Computed values

| Crystal | Space group | Method | Result |
|---|---|---|---|
| Ti4Ga5Sn | P4/m | r²SCAN | conventional cell volume (10 atoms) 162.5 Å³ |
| HfTaCSb | P-6m2 | r2SCAN-L | conventional cell volume (Z = 2) 132.8 Å³ |
| Cu2TlAlSeS3 | P1 | HSEsol | conventional cell volume 164.0 Å³; number of atoms in the cell 8; volume per atom 20.50 Å³ |
| Gd2W3O12 | P2_13 | r²SCAN | conventional cell volume (Z = 4) 1568 Å³ |
| Rb2O2H(OH)·H2O | Pm | r2SCAN+rVV10 | conventional cell volume 133.8 Å³; number of atoms in the cell 10 |
| Zr9Te8 | Imm2 | r²SCAN | conventional cell volume (34 atoms) 830.6 Å³ |
| Cu2SnS3 | Cc | vdW-DF3-opt2 | conventional cell volume 483.6 Å³; number of atoms in the cell 24 |
| CClP | I4mm | HSE06+D3 | conventional cell volume (Z = 2) 211.5 Å³ |
| Au4Be3 | Im-3m | r²SCAN | conventional cell volume 196.4 Å³; number of formula units Z 2 |
| Na2KS3 | Amm2 | SevenNet-l3i5 (machine-learned potential) | conventional cell volume 620.7 Å³; number of formula units Z 4; volume per atom 25.86 Å³ |
| hcp Co | P63/mmc | MACE-MPA-0 (machine-learned potential) | conventional cell volume (2 atoms) 21.73 Å³ |
| CaNbNO2 | P4mm | r²SCAN | conventional cell volume 68.57 Å³; number of formula units Z 1 |